- Ga1 Rh2 Zr1 (Fm-3m): GGA-PBEsol cell volume per atom 15.3 Å3/atom
- ordered Ta0.5Nb0.5P (Pmm2): r2SCAN meta-GGA (remark: without LO-TO splitting) highest Γ-point phonon frequency 403 1/cm
- Cu1 La2 Zn1 (P4/mmm): r2SCAN meta-GGA 3d orbital population per Zn atom (occupied states) 9.9, DOS-weighted average of E − EF over occupied Zn 3d states -7.28 eV
- Mn1 Mo1 O6 W1 (Pc): r2SCAN+U formation enthalpy -2.12 eV per atom
- Ag4 Al1 Ga2 (P-1): r2SCAN meta-GGA optical dielectric constant (real part, 633 nm) -20, imaginary part of the dielectric function at 633 nm 19
- Al1 La2 Mg1 (Imm2): r2SCAN meta-GGA maximum ρλ over the transport axes 25.5 ×10⁻¹⁶ Ω m², spin polarisation of the current -2 %
- Ag8 Au1 Pt2(001) slab (C2/m), 6.1 Å film: EAM (force field) γ_surf 1.70 J/m2
- YTiSi (P4/nmm): r2SCAN+rVV10 ρ 4.45 g cm⁻³, decomposition energy (negative if stable) -34 meV/atom, atomization energy per atom 5.45 eV per atom, density of states at the Fermi level 0.40 per eV per atom